DFT results

1. Ba₂MnPaS₅ in No. 36: r²SCAN+rVV10 formation energy per atom -2.02 eV per atom
2. B in place of Si at the interface of ScSi(010) on Si(001), 1.69×10¹⁴ per cm²: HSE (remark: another sort of site lies lower; a nearly equal site gives another shift; the reference site may not be converged; a lone dopant may differ; an idealized interface; the same calculation in r2SCAN failed its lab check) impurity energy at the interface relative to the Si interior -1.20 eV, impurity segregation energy (interface minus bulk ScSi) -1.42 eV, partition energy ΔE_part (ScSi − Si) 0.22 eV
3. Sc₃Mg₃In₂ in No. 6: r²SCAN shear modulus G 28.3 GPa, Young modulus 73.2 GPa, Poisson's coefficient ν 0.29, volumetric mass density 4.08 g/cm³, modulus of hydrostatic compression 59.3 GPa, universal anisotropy index A^U 3.2
4. Pt₅B₂ in No. 15: r²SCAN L* (CIELAB colour) 77, CIE 1976 a* coordinate 0.00, b* value 8, C* 8
5. FeRuIr₂ in No. 123: r²SCAN unscreened intraband plasma energy 5.21 eV, lowest of the three principal unscreened plasma energies 3.30 eV, negative of the ratio of the real to the imaginary part of the permittivity at 633 nm 0.34, solar absorptance of an opaque sample 26 %, visible light transmittance of a 10 nm film 9 %, hyperbolic spectral bandwidth Δ(ħω) 0.00 eV
6. Au₄Zn₃In in No. 51: r²SCAN interband contribution to ε2 at 0.5 eV 48, interband contribution to ε2 at 0.75 eV 28, interband contribution to ε2 at 1 eV 26, interband contribution to ε2 at 1.25 eV 27, interband contribution to ε2 at 1.5 eV 27, interband contribution to ε2 at 2 eV 21
7. Ca₅Sb₃F in No. 140: r²SCAN+rVV10 pressure coefficient of the highest-frequency mode 13.2 cm-1/GPa, mode gamma of the highest-energy phonon 1.89, smallest Gruneisen parameter of phonon modes at 50 cm-1 and above 0.5, K0 44 GPa
8. ScCr2Nb3N6 in P63/mcm: r²SCAN cell volume per atom 10.2 A^3/atom
9. FrBe₂F₅ in No. 5: r²SCAN b-axis hole mass mh,b 5.0 m_e, m*h (8° off [101̄]) 7.5 m_e, m*h (6° off [101]) 16 m_e
10. Ca2Fe3O8 in P-1: r²SCAN+U 45 component of the elastic stiffness tensor in Voigt notation -2.9 GPa, 46 component of the elastic stiffness tensor in Voigt notation 4.1 GPa, 56 component of the elastic stiffness tensor in Voigt notation -4.8 GPa
11. amorphous Si-C (33 at.% C, balance Si, mass density 2.599 g cm⁻³): r²SCAN+rVV10 (remark: a learned potential made the glass) minimum thermal conductivity at room temperature (Cahill-Pohl model) 1.4 W m⁻¹ K⁻¹, Cahill–Pohl κ_min in the high-temperature limit 1.8 W m⁻¹ K⁻¹, compressional wave velocity 8.84 km s⁻¹, shear sound velocity 5.49 km s⁻¹
12. Ba₂CuO₂Se in No. 123: HSE calculated minimum vertical gap between the valence and conduction bands 1.44 eV
13. Cd3ZnSe4 in P-43m, Dy on Cd's site: r²SCAN+rVV10 with HSE06 band edges (remark: 4f levels left out) trap level Et − Ev (0/1+) 1.68 eV, trap depth Ec − Et (0/1+) 0.02 eV
14. K₂BC₃N₃ in No. 43: r²SCAN shifted to the HSE06 gap long-wavelength index of refraction 1.80, clamped-ion dielectric permittivity ε(∞) 3.24, real part of the complex refractive index at 589 nm 1.89, static electronic birefringence 0.277, optical anisotropy Δn (589 nm) 0.342, Abbe number (νd) 11
15. SrAu₂O₄ in No. 88, Auᵢ: HSE trap level Et − Ev (0/1+) 2.56 eV, trap depth Ec − Et (0/1+) 0.70 eV, trap level Et − Ev (1-/0) 2.95 eV, trap depth Ec − Et (1-/0) 0.30 eV
16. HfTaNiP in P21/m: r²SCAN dNN(Ni–P) 2.23 Å, dNN(Ta–P) 2.58 Å, dNN(Hf–Ni) 2.65 Å